Simulation summary

Calculations on magnesite (MgCO3) with PBEsol yield a unit cell volume (hexagonal axes, Z = 6) of 278.5 Å³.
With r²SCAN+rVV10, we obtain for CsCl-type MnPt (remark: not the ground state) a unit cell volume (2 atoms) of 29.85 Å³ and a volume per atom of 14.92 Å³.